DFT results

| crystal | space group | case | experimental value | theory | remark | E_vac − EF [eV] |
|---|---|---|---|---|---|---|
| silver telluride AgTe | Pmmn | (101) face | - | r2SCAN+D4 | - | 4.64 |
| Pt₂In₃ intermetallic | P-3m1 | (10-10) face, top layer half a layer of In, then PtIn | - | r²SCAN | - | 4.31 |
| uranium technetium germanide U₄Tc₇Ge₆ | Im-3m | (100) face, top layer Tc₅Ge₄, then Ge | - | r²SCAN | - | 4.43 |
| AuAg intermetallic | Pmma | (001) face, 5.0 Å film | - | vdW-DF-cx | doubtful | 5.05 |
| strontium palladium arsenide SrPd₂As₂ | I4/mmm | (101) face, top layer half a layer of Sr, then Pd | - | r²SCAN | - | 2.52 |
| Sc3GeTe2 | Fddd | (010) surface, 8.5 Å film | - | HISS | - | 3.39 |
| BaHg intermetallic | Pm-3m | (111) face, top layer Hg, then Ba | - | r²SCAN | - | 2.79 |
| manganese iron nitride Mn₂FeN₃ | P6₃/mmc | (21-30) face | - | r²SCAN | - | 4.18 |
| InBi (indium bismuthide) | P4/nmm | (100) face, 7.3 Å film | - | LDA | doubtful | 4.28 |
| SrZn₂Sn₂ intermetallic | P2₁/m | (100) face, top layer Sn, then SrZnSn | - | r²SCAN | - | 3.83 |
| HfZrNb₂Sn₂ intermetallic | I4mm | (100) face, 4.0 Å film | - | r²SCAN | - | 4.05 |
| lanthanum tin oxide La₅Sn₃O | I4/mcm | (100) face, top layer La₂Sn, then LaSnO | - | r²SCAN | - | 2.41 |
| scandium molybdenum carbide ScMoC₂ | - | thin (11-20)-oriented layer, about 8 Å thick (on the ordered crystal's own axes) | - | TM | - | 3.69 |
| Co5Si | Pmmn | (010) surface, ending in CoSi over 2 Co | - | r²SCAN | - | 4.48 |
| Y₂Au₂In intermetallic | P4/mbm | (110) face, top layer half a layer of In, then Y | - | r²SCAN | - | 3.87 |
| Ba₂In intermetallic | Pnma | (100) face, 11.7 Å film | - | r²SCAN | - | 2.14 |
| WIr₈ intermetallic | I4/mmm | (001) face, 3.8 Å film | - | GGA-PBEsol | - | 5.61 |
| Hf₃Nb₂Ga₃ intermetallic | P6₃/mcm | (10-11) face, top layer Ga, then Nb | - | r²SCAN | - | 3.88 |
| Ba2CuN2 | I4/mmm | (100) surface, 8.0 Å film | - | TASK | - | 0.84 |
| Ti6Pt7Al16 | Fm-3m | (110) surface, ending in Ti2Al2 over 2 Al | - | r²SCAN | - | 4.43 |
| Sc2Rh5ZnB2 | P4/mbm | (210) surface, ending in Sc over Rh (out of Rh3Zn) and Sc | - | r²SCAN | - | 4.22 |
| Ta₃SiN₂ (10-12) | P6₃/mmc | - | - | r²SCAN | - | 4.05 |
| La9Ru4In5 | I4/mmm | (101) surface, ending in La over Ru | - | r²SCAN | - | 2.30 |
| yttrium oxide Y₃O | R-3c | (10-10) face | - | r²SCAN | - | 2.87 |
| niobium telluride Nb₂Te₃ | C2/m | (40-1) face, top layer Te, then Nb, Te and Te | - | r2SCAN+rVV10 | - | 4.72 |
| Tb2RhAl3 | R-3m | (02-21) surface | - | r²SCAN | - | 3.57 |
| V5Mn6Si | Cmmm | (010) surface, 6.0 Å film | - | r²SCAN | doubtful | 4.67 |
| zirconium tantalum carbide ZrTa₃C₄ | I4/mmm | (001) face, top layer ZrTaC₂, then Ta₂C₂ | - | r²SCAN | - | 3.23 |
| zirconium lead oxide Zr₆Pb₂O | P4/mnc | (101) face, top layer O, then Zr | - | r²SCAN | - | 3.94 |
| A15 V₃Au (100) | - | top layer half a layer of V, then V₂Au | - | r²SCAN | - | 4.11 |
| LaNi₅ (lanthanum pentanickel) | P6/mmm | (21-30) face | LaNi5 (phase not stated): work function = 3.47 eV (1200 to 1450 K, thermionic, at maximum emission current, thermionic emission) | LDA | - | 3.90 |
| strontium nickel germanide SrNiGe₂ | R-3m | (11-20) face, 6.0 Å film | - | HSE | - | 3.44 |